Simulation summary

We ran r2SCAN on Co2IrNi3GeSi5 [Pmm2] and found that its unit-cell volume (Z = 1) is 142.6 Å³.
We ran HSE06 on MoTaAlC [P63mc] and found that its unit cell volume (8 atoms) is 109.0 Å³.
We ran PET-OMAD-S (machine-learned potential) on beta-HgS [F-43m] and found that its volume of the conventional unit cell is 202.6 Å³ and its number of formula units Z is 4.
When Zr2NiAs2 [P63/mmc] is calculated with r2SCAN, the cell volume V is 175.1 Å³, the number of formula units Z is 2 and the volume per atom is 17.51 Å³.
We ran HSEsol on CsPbAsO4 [Pnma] and found that its unit-cell volume is 492.0 Å³, its number of formula units Z is 4 and its volume per atom is 17.57 Å³.
When Fe3Si2Te6 [P-31c] is calculated with r2SCAN, the unit cell volume is 579.0 Å³, the number of atoms in the cell is 22 and the volume per atom is 26.32 Å³.
We ran PBEsol on V4NO [I41md] and found that its unit-cell volume (24 atoms) is 250.0 Å³.
When half-Heusler HfRhSb is calculated with LDA, the cell volume (Z = 4) is 236.8 Å³.
We ran OFR2 on CuS [P63mc] and found that its volume of the conventional unit cell (16 atoms) is 272.3 Å³.
When InGa2AlP4 [R3m] is calculated with GFN1-xTB (tight binding), the volume of the conventional unit cell (hexagonal axes) is 1101 Å³ and the number of formula units Z is 6.
When Li2TaAsO6 [P4/m] is calculated with MS2, the cell volume is 102.0 Å³ and the number of atoms in the cell is 10.
We ran PBEsol on NbZr3N4 [P-6m2] and found that its cell volume V (8 atoms) is 91.29 Å³.
When Bi2NiO6 [Pnnm] is calculated with r²SCAN+U, the volume of the unit cell is 237.2 Å³ and the number of formula units Z is 2.
We ran AM05 on LaCu2SiAs [I4mm] and found that its cell volume V is 171.2 Å³ and its number of atoms in the cell is 10.
We ran optB86b-vdW on Rb2InBrCl2 [P4/nmm] and found that its unit cell volume is 424.6 Å³, its number of atoms in the cell is 12 and its volume per atom is 35.38 Å³.
We ran PBEsol on SrPbSn2O6 [P4/mmm] and found that its unit cell volume is 134.8 Å³, its number of formula units Z is 1 and its volume per atom is 13.48 Å³.